First-principles data

r2SCAN meta-GGA gives ZrTa2O6(O2) [F222] a magnetic moment of 0.00 μB/formula unit.